tetragonal Pt5AgGe [P4/mmm, no. 123] / r2SCAN / energy above the ground-state hull 46 meV/atom / crystal binding energy relative to isolated atoms 5.18 eV/atom / electronic DOS g(E_F) 0.67 per eV per atom / bare Sommerfeld coefficient 11.06 mJ/(mol K²) / calculated density 17.02 g cm⁻³ / formation energy with SOC -0.131 eV/atom
ScTi2TaC4 [I4/mmm] / r2SCAN / energy above the ground-state hull 41 meV/atom / crystal binding energy relative to isolated atoms 7.34 eV/atom / electronic DOS g(E_F) 0.13 per eV per atom / bare Sommerfeld coefficient 2.40 mJ/(mol K²) / calculated density 7.04 g cm⁻³ / formation energy with SOC -0.863 eV/atom